DFT results

According to PET-OMat, quasi-harmonic to first order, at constant pressure (on a structure that the potential relaxed and DFT didn't), LaBC$_5$ (No. 20) has a C$_p$ at 300 K (MLIP) of 86.1 J/(mol K). At the a learned potential, quasi-harmonic to first order, at constant pressure, on a structure that the potential relaxed and DFT didn't level, LaRu$_2$Si$_2$ (lanthanum ruthenium silicide) (No. 139) shows a C$_p$ at 300 K (MLIP) of 111.5 J/(mol K).